First-principles data

Task: estimate the MACE-MPA-0 (machine-learned potential) result for SiSSe [P1].
Answer: unit cell volume (Z = 4) 305.2 Å³ and volume per atom 25.44 Å³